B_Si at the TiSi(010)/Si(110) interface, 1.59 x 10^14 cm^-2 / DFT-HSE06 (remark: the contact is strongly strained; an idealized interface; the same calculation in r2SCAN failed its lab check) / energy on the substitutional site in the interior of Si relative to the main interface site 1.48 eV / site energy when replacing a host atom in the third silicon atomic layer, with the main interface site taken as zero 0.83 eV / ΔE vs. main interface site (Si site, TiSi atomic layer 1) 0.00 eV / energy difference ΔE (Si site in the bulk-like region of TiSi minus main interfacial site) 0.57 eV
orthorhombic Ba28In11 [Imm2] / DFT-r2SCAN / nearest-neighbour Ba–In distance 3.47 angstrom
rhombohedral Ca2PbUO6 [R3] / DFT-r2SCAN / n-type DOS effective mass 41 mₑ / effective density of states at the conduction band edge at 300 K 6.5e+21 per cm³ / ΔE to next CB 0.63 eV / hole effective mass 3.1 mₑ / valence-band density-of-states effective mass 8.0 mₑ / 300 K effective density of valence-band states NV 5.7e+20 per cm³
tetragonal FrLiMgTe2 [I-4m2] / r²SCAN+rVV10 / formation energy -1.25 eV per atom
PrYbSe3 [Cmcm], at 600 K / r²SCAN+rVV10 / third-order force as a percentage of the second-order force for classical thermal displacements 26 / percentage contribution of four-phonon processes to the scattering of heat-carrying phonons 21 / percentage contribution of tunneling to thermal conductivity 13
PbCl2-type thorium(IV) sulfide, conduction electrons / r²SCAN with spin–orbit coupling / (PF/τ)_max (300 K) 3.8 ×10¹⁰ W/(m K² s) / (PF/τ)_max (600 K) 9.8 ×10¹⁰ W/(m K² s) / (PF/τ)_max (900 K) 17 ×10¹⁰ W/(m K² s)
Sr2CuAl [Amm2] / DFT-r2SCAN / unscreened Drude plasma frequency ħω_p 3.59 eV / lowest bare plasma energy over all polarisations 1.88 eV / lowest-energy plasmon 9.81 eV / −Re(ε)/Im(ε) at a wavelength of 633 nm 0.88 / solar absorptance of an opaque sample 39 % / visible light transmittance of a 10 nm film 47 %
monoclinic LiBiSn2Se4 [P2/m] / r²SCAN+rVV10 / reflectance (λ = 450 nm) 51 % / reflectance (λ = 550 nm) 54 % / reflectance (λ = 633 nm) 59 % / reflectance (λ = 650 nm) 59 %
ZrB2 (0001) (P6/mmm) with a Nb4O5 (100) (P4_2/nmc) overlayer / r²SCAN+rVV10 / work of separation (WoS) 4.44 J m⁻² / shortest interatomic distance across the interface 2.13 angstrom / contact potential difference Φ(Nb4O5) − Φ(ZrB2) -1.90 eV
trigonal CoCu2Pd2 [P3m1], P = 16 GPa / DFT-r2SCAN / net magnetic moment μ 0.47 μ_B/atom
rhombohedral Tl6UO12 [R-3] / DFT-r2SCAN / G 34.9 GPa / elastic modulus 96.2 GPa / Poisson's ratio 0.38 / ρ_calc 10.2 g/cc / hydrostatic bulk modulus 133 GPa / universal anisotropy index A^U 0.82
tetragonal WNbMoAl [P4mm] / AM05 / calculated energy gap 0.00 eV
orthorhombic NaBeB3O6 [Pna2_1], (010) surface, O-terminated, with Be beneath / DFT-r2SCAN / change in distance of the outermost O atoms from the slab midplane on relaxation -0.50 angstrom
m-gallium(II) telluride, fluorine on the tellurium site, 4i site at (0.04, 0, 0.33) / DFT-HSE06 / transition level (+/−) above Ev 0.78 eV / transition level (+/−) below Ec 0.90 eV / transition level (−/3−) above Ev 1.63 eV / transition level (−/3−) below Ec 0.05 eV
monoclinic Fe(SO4)2 [C2/m] / r²SCAN with spin–orbit coupling / magnetocrystalline anisotropy K 0.95 MJ/m³ / magneto-crystalline anisotropy energy E_MCA 0.82 meV per magnetic atom
tetragonal BaMg4Ga2Sn [P4/mmm] / DFT-PBEsol / V/N 25.2 A^3/atom
tetragonal SrCaMg2 [P4/mmm] / DFT-r2SCAN / colour parameter L* 81 / CIELAB a* -3 / CIELAB b* -1 / chroma (C*ab) 3
Ti3AlC2/Si (111) / DFT-r2SCAN / interfacial energy γ -0.82 J m⁻²
CaIrPdGe2 [I-4m2] / DFT-r2SCAN / Ca 3d projected DOS at the Fermi level (states/eV per Ca atom) 0.32 / Ir 5d projected DOS at the Fermi level (states/eV per Ir atom) 0.87 / Pd 4d projected DOS at the Fermi level (states/eV per Pd atom) 0.46 / Ge 4s projected DOS at the Fermi level (states/eV per Ge atom) 0.034 / Ge 4p projected DOS at the Fermi level (states/eV per Ge atom) 0.39
Ag3TeSe [R32] / DFT-r2SCAN / absorption cross section per particle volume (C_abs/V) for a small sphere immersed in water, 400 to 700 nm 15 μm²/μm³ / absorption cross section per particle volume (C_abs/V) for a small sphere immersed in water, 700 to 1350 nm 4.9 μm²/μm³
triclinic Pd7PtIn4 [P-1] / DFT-HSE06 / V/N 16.6 A^3/atom
monoclinic MnFe2Ni3 [C2/m], (100) surface, film thickness 14.9 Å / DFT-PBEsol (remark: doubtful) / net magnetic moment μ 1.00 μ_B/atom
orthorhombic Sr2PdF6 [Cmce], conduction electrons / r²SCAN with spin–orbit coupling (remark: The electrons are so heavy that they may hop rather than move in bands, which the calculation assumes) / thermopower S with 1e+18 carriers/cm³ at 600 K -827 μV/K / thermopower S with 1e+19 carriers/cm³ at 600 K -629 μV/K / thermopower S with 1e+20 carriers/cm³ at 600 K -430 μV/K / thermopower S with 1e+21 carriers/cm³ at 600 K -226 μV/K
tetragonal Dy2Ni2Sn [P4/mbm] / DFT-r2SCAN / real part ε1 of the complex permittivity for 633 nm light -2.8 / imaginary dielectric function ε2(633 nm) 19